Simulation summary

PBEsol+DMFT gives Ga<sub>2</sub>Ni<sub>2</sub>PtIrTi<sub>2</sub> (P-4m2) an electronic heat capacity coefficient γ of 21.744 mJ/(mol K²).

PBEsol+DMFT gives TiSeTe (P-3m1) an electronic heat capacity coefficient γ of 3.021 mJ/(mol K²).

PBEsol+DMFT gives Al<sub>3</sub>TaTi<sub>2</sub> (Cmmm) (uniaxial strain ∥ [100]: -2.4%) an electronic heat capacity coefficient γ of 10.536 mJ/(mol K²).

PBEsol+DMFT gives Al<sub>4</sub>Co<sub>5</sub>Ti<sub>3</sub> (Pmm2) (+4.5% (010) biaxial strain) (remark: doubtful: differences from other cells or methods may come from unequal k-meshes, smearings or other settings) an electronic heat capacity coefficient γ of 26.36 mJ/(mol K²).

PBEsol+DMFT gives γ''-Ni<sub>3</sub>Nb (I4/mmm) an electronic heat capacity coefficient γ of 4.564 mJ/(mol K²).

PBEsol+DMFT predicts that AuNiS2 (P2/c) has an electronic heat capacity coefficient γ of 6.596 mJ/(mol K²).

When NbB2 (P6/mmm) is measured, the Sommerfeld coefficient is 2.331 mJ/(mol K²). PBEsol+DMFT gives NbB<sub>2</sub> (I4<sub>1</sub>/amd) an electronic heat capacity coefficient γ of 2.484 mJ/(mol K²).

PBEsol+DMFT predicts that Ru<sub>2</sub>C (Pnnm) has an electronic heat capacity coefficient γ of 8.724 mJ/(mol K²).

PBEsol+DMFT predicts that AuPtRhZr (Pmmm) has an electronic heat capacity coefficient γ of 0.872 mJ/(mol K²).

PBEsol+DMFT gives AlAuNb (Cmcm) an electronic heat capacity coefficient γ of 6.870 mJ/(mol K²).

PBEsol+DMFT gives PtNbGe (P6<sub>3</sub>mc) an electronic heat capacity coefficient γ of 7.617 mJ/(mol K²).

PBEsol+DMFT predicts that Pd<sub>2</sub>Nb (Fmmm) has an electronic heat capacity coefficient γ of 6.192 mJ/(mol K²).